Compound  Symmetry  Case  Theory  Remark  Result
Ce2Te4O11Cl2  P-1  -  r2SCAN meta-GGA  -  calculated minimum vertical band gap in the presence of SOC 1.49 eV
CeAu2Si2  I4/mmm  -  DFT-LDA  -  heat of formation -0.6 eV per atom
AgZnIn2  Amm2  -  r2SCAN meta-GGA  -  B0 59 GPa
BaCa2SbN  P63/mmc  -  Meep, on r2SCAN with the gap of HSE06  -  wire-grid polarizer extinction ratio at 248 nm 31.5 dB; wire-grid transmission for the passed polarisation at 248 nm 45 %
Sc4PAsBi2  P2/m  shear strain of +5.4% between the [010] and [001] directions  r2SCAN meta-GGA  without LO-TO splitting  highest-frequency Γ mode without LO–TO splitting 290 cm-1
Pnma BaI2(100) on I41/amd TiO2(112)  -  -  r2SCAN+rVV10 with HSE06 band edges  -  valence band offset of BaI2 with respect to TiO2 2.01 eV; conduction band offset of BaI2 with respect to TiO2 2.32 eV
ScAsS3  Pnma  Ge replacing As  r2SCAN+rVV10 with HSE06 band edges  further charges may be stable  E_ZPL (electron capture, initial charge 0) 1.32 eV; structural relaxation energy after a defect of charge 0 captures an electron 0.25 eV; mean phonon energy of the q → q − 1 electron-capture transition with q = 0 31 meV; lower-bound Huang-Rhys factor for capture of an electron by the defect with charge 0 8.1; classical barrier for nonradiative electron capture in the 0 charge state 1.15 eV; emission peak energy for radiative electron capture in charge state 0 1.07 eV
Sr3Ca5Mn8O24  P4/mmm  -  r2SCAN+U  -  mean atomic volume 11 Å^3/atom
HoPS4  I41/acd  at 300 K  r2SCAN meta-GGA  -  median mean free path (MFP) of heat-conducting phonons 52 nm; thermal-conductivity-weighted median phonon group velocity 2.4 km s⁻¹; τ_median of heat-conducting phonons 20 ps
strontium chlorate  Fdd2  hole transport  r2SCAN with spin–orbit coupling  The holes are so heavy that they may hop rather than move in bands, which the calculation assumes  peak τ-scaled power factor σS²/τ at 300 K 12 ×10¹⁰ W/(m K² s); peak τ-scaled power factor σS²/τ at 600 K 13 ×10¹⁰ W/(m K² s); peak τ-scaled power factor σS²/τ at 900 K 12 ×10¹⁰ W/(m K² s)
NiPtBi  P-3m1  -  r2SCAN+rVV10  -  heat of formation -0.1 eV per atom
MgAu2HfO4  C2/c  N replacing O  r2SCAN, against HSE06's band edges  -  dopant acceptor level above the VBM 0.33 eV; depth ΔE of the deepest defect level from the closer of Ec and Ev 0.33 eV